CsMgBr3 (space group P63/mmc), (11-20) surface, ending in Br over CsMgBr, from the bulk band edges / HSE06 / surface electron affinity χ: 1.9 eV
monoclinic CuNb3O8 (space group P2_1/c), Cu_Nb, on the 4e position, fractional coordinates 0.25, 0.75, 0.42 / r²SCAN with HSE06 band edges (remark: further charges may be stable) / emission linewidth at 300 K for hole capture by the -4 charge state: 0.27 eV
Sc12Ni6Sb (space group Im-3) / r²SCAN / density: 4.59 g/cm³
monoclinic La6BiSb2As3 (space group C2/m) / r²SCAN+rVV10 / heat of formation: -1.6 eV/atom
tetragonal Sr4SeBr6 (space group P4_2/nmc) / r²SCAN+rVV10 / ΔE_hull: 50 meV atom⁻¹ / crystal binding energy relative to isolated atoms: 4.13 eV/atom / density: 3.97 g/cm³
tetragonal KNaLaNbO5 (space group P4/nmm), V_Na / r²SCAN with HSE06 band edges / unpaired-electron count n_unp at a net charge of +3: 2 / unpaired-electron count n_unp at a net charge of +2: 1 / unpaired-electron count n_unp at a net charge of +1: 0.00 / unpaired-electron count n_unp at a net charge of 0: 1 / unpaired-electron count n_unp at a net charge of -1: 0.00
K2Li2P2O7 (space group C2/c) / r²SCAN / electron m* at 2° relative to [101]: 0.55 m_e / electron m* at 17° relative to [10−1]: 0.58 m_e / m_e*[010]: 0.60 m_e
2H-SnS2 (space group P-3m1), P on S's site / r²SCAN+rVV10 with HSE06 band edges (remark: further charges may be stable) / E_ZPL (hole capture, initial charge -1): 1.18 eV / relaxation energy for hole capture in charge state -1: 0.38 eV / mean energy of the phonons coupled to hole capture by a centre of charge -1: 23 meV / Huang–Rhys factor (lower bound) for hole capture in the -1 charge state: 16.2 / classical barrier for nonradiative hole capture in charge state -1: 0.42 eV / emission peak energy for radiative hole capture in charge state -1: 0.80 eV